When amorphous Sb18Te76Se6 is calculated with r2SCAN+rVV10 (remark: a learned potential made the glass), the dens. is 5.812 g/cm³, the modulus of elasticity is 19.878 GPa, the average number of nearest neighbors per atom is 2.404, the mean bond length is 2.857 Å and the per-atom formation energy is 0.051 eV per atom.
When Sn2SiGe4C (Cm) is calculated with r2SCAN, the crystallographic density Dx is 5.404 g/cm³, the average distance from each atom to its closest neighbor is 2.247 Å, the a is 7.803 Å, the cell length b is 7.943 Å, the cell parameter along the c axis is 5.632 Å and the β angle of the conventional unit cell is 90.44 deg.
We ran HSE06 on Li12AgTi5Si6O29 (P4mm) and found that its crystallographic density Dx is 3.20 g/cm³ and its energy above the lowest-energy combination of other phases is 37 meV/atom.
When amorphous tantalum niobium tungsten oxide (Nb/(Ta+Nb+W) = 0.32, W/(Ta+Nb+W) = 0.18) is calculated with r2SCAN+rVV10 (remark: a learned potential made the glass), the dens. is 5.855 g/cm³, the modulus of elasticity is 72.608 GPa, the average coordination number of the cations is 5.506, the mean bond length is 1.938 Å and the per-atom formation energy is -2.794 eV per atom.
We ran r2SCAN+rVV10 on amorphous titanium tantalum niobium oxide (Ta/(Ti+Ta+Nb) = 0.21, Nb/(Ti+Ta+Nb) = 0.19) (remark: a learned potential made the glass) and found that its mass density ρm is 5.06 g/cm³.
When NaSrAuHgAs2 (Pmma) is calculated with r2SCAN+rVV10, the crystallographic density Dx is 7.44 g/cm³, the cohesive energy is 2.93 eV per atom and the DOS at the Fermi level is 0.038 per eV per atom.
We ran r2SCAN on ScF3 (P-62c) and found that its crystallographic density Dx is 2.40 g/cm³, its energy above the lowest-energy combination of other phases is 133 meV/atom and its cohesive energy is 5.79 eV per atom. Experiment gives ScF3 (Pm-3m) a cohesive energy of 5.86 eV per atom (heats of formation). Experiment gives ScF3 (rhombohedral) a density of 2.5 g/cm³.
We ran r2SCAN on BaCaMg (I4mm) and found that its crystallographic density Dx is 2.63 g/cm³.
We ran r2SCAN+rVV10 on La3AlCrSe7 (P1) and found that its crystallographic density Dx is 5.69 g/cm³.
We ran r2SCAN on CuHf4S8 (F-43m) and found that its crystallographic density Dx is 6.24 g/cm³, its energy above the lowest-energy combination of other phases is 14 meV/atom, its cohesive energy is 5.73 eV per atom and its DOS at the Fermi level is 0.25 per eV per atom.
When BaMg2Bi2 (P-3m1) is calculated with r2SCAN+rVV10, the crystallographic density Dx is 5.93 g/cm³, the energy above the lowest-energy combination of other phases is -98 meV/atom and the cohesive energy is 2.98 eV per atom. In experiments on it, the density is 5.95 g/cm³ (Al2CaSi2 type, X-ray density).
We ran r2SCAN on Ti2Sn3O10 (Cmm2) and found that its crystallographic density Dx is 5.92 g/cm³, its energy above the lowest-energy combination of other phases is 32 meV/atom and its cohesive energy is 5.56 eV per atom.
When AuIrS2 (R-3m) is calculated with r2SCAN, the crystallographic density Dx is 9.79 g/cm³, the energy above the lowest-energy combination of other phases is -48 meV/atom and the cohesive energy is 4.55 eV per atom.
When TaC (P63/mmc) is calculated with PBEsol, the crystallographic density Dx is 14.68 g/cm³, the energy above the lowest-energy combination of other phases is 10 meV/atom and the DOS at the Fermi level is 0.19 per eV per atom. Experiment gives TaC (rock salt, Fm-3m) a density of 14800 kg/m³.
We ran r2SCAN on FeRuIrSi (F-43m) and found that its crystallographic density Dx is 12.1 g/cm³.
When amorphous Se-Te-Sb (31 at.% Te and 18 at.% Sb, balance Se) is calculated with r2SCAN+rVV10, the dens. is 5.246 g/cm³, the modulus of elasticity is 18.122 GPa, the mean bond length is 2.650 Å and the per-atom formation energy is -0.022 eV per atom.
When amorphous S-Se-Ge (24 at.% Se and 5 at.% Ge, balance S) is calculated with r2SCAN+rVV10 (remark: a learned potential made the glass), the dens. is 2.647 g/cm³, the modulus of elasticity is 10.436 GPa, the average number of nearest neighbors per atom is 2.097, the mean bond length is 2.161 Å and the per-atom formation energy is 0.042 eV per atom.
We ran r2SCAN+rVV10 on amorphous Si87Zr13 oxide (remark: a learned potential made the glass; the cells have voids) and found that its mass density ρm is 2.52 g/cm³.
We ran PBEsol on K2YHfAu4 (P4/mmm) and found that its crystallographic density Dx is 9.46 g/cm³, its energy above the lowest-energy combination of other phases is 161 meV/atom and its DOS at the Fermi level is 0.42 per eV per atom.
We ran r2SCAN on V3Mo2B6 (Cmmm) and found that its crystallographic density Dx is 6.77 g/cm³, its energy above the lowest-energy combination of other phases is 3 meV/atom, its cohesive energy is 6.42 eV per atom and its DOS at the Fermi level is 0.38 per eV per atom.
We ran r2SCAN on Mg3Ga2S6 (R3) and found that its crystallographic density Dx is 2.64 g/cm³, its energy above the lowest-energy combination of other phases is 54 meV/atom and its cohesive energy is 3.84 eV per atom.
We ran r2SCAN+rVV10 on BaYCuO3 (Pnma) and found that its crystallographic density Dx is 5.71 g/cm³, its energy above the lowest-energy combination of other phases is 91 meV/atom and its cohesive energy is 5.89 eV per atom.
We ran r2SCAN on Y4GaN5 (Pmn21) and found that its crystallographic density Dx is 5.85 g/cm³, its energy above the lowest-energy combination of other phases is 36 meV/atom and its cohesive energy is 5.99 eV per atom.
When AgCuMn2Cr2O8 (Imm2) is calculated with r2SCAN+U, the crystallographic density Dx is 5.62 g/cm³ and the energy above the lowest-energy combination of other phases is 53 meV/atom.
We ran r2SCAN on CuZr3S6 (P31m) and found that its crystallographic density Dx is 4.17 g/cm³, its energy above the lowest-energy combination of other phases is 33 meV/atom, its cohesive energy is 5.46 eV per atom and its DOS at the Fermi level is 0.41 per eV per atom.
When Y2Be2SiO7 (P-421m) is calculated with r2SCAN, the crystallographic density Dx is 4.42 g/cm³, the energy above the lowest-energy combination of other phases is -18 meV/atom and the cohesive energy is 6.80 eV per atom. As measured, Y2Be2SiO7 (P-421m) has a density of 4280 kg/m³, or 4.28 g/cm³.
We ran r2SCAN on HfWC2 (P63/mmc) and found that its crystallographic density Dx is 14.35 g/cm³, its cohesive energy is 8.00 eV per atom and its DOS at the Fermi level is 0.025 per eV per atom.
When Y4N2Br5Cl (Cm) is calculated with r2SCAN, the crystallographic density Dx is 4.400 g/cm³, the average distance from each atom to its closest neighbor is 2.571 Å, the a is 17.08 Å, the cell length b is 3.863 Å, the cell parameter along the c axis is 10.99 Å and the β angle of the conventional unit cell is 121.5 deg.
We ran r2SCAN on Fe6InSb (P4/mmm) and found that its crystallographic density Dx is 8.450 g/cm³, its average distance from each atom to its closest neighbor is 2.708 Å, its a is 3.830 Å, its cell parameter along the c axis is 7.658 Å and its average distance from the Fe site to its 12 nearest neighbors is 2.708 Å.
We ran PBEsol on In3Au3AlAs7 (R3m) and found that its crystallographic density Dx is 6.954 g/cm³, its average distance from each atom to its closest neighbor is 2.525 Å, its a is 4.175 Å, its cell parameter along the c axis is 70.57 Å and its average distance from the Au site to its 4 nearest neighbors is 2.498 Å.
When Mg8Fe2O11 (P-1) is calculated with r2SCAN, the crystallographic density Dx is 3.93 g/cm³, the energy above the lowest-energy combination of other phases is 54 meV/atom and the cohesive energy is 5.21 eV per atom.
We ran r2SCAN+rVV10 on amorphous SiBaON (24.4 at.% Si, 16.3 at.% Ba, 47.4 at.% O and 11.9 at.% N) (remark: a learned potential made the glass) and found that its dens. is 4.042 g/cm³, its modulus of elasticity is 63.594 GPa, its average coordination number of the cations is 5.409, its mean bond length is 2.304 Å and its per-atom formation energy is -2.740 eV per atom.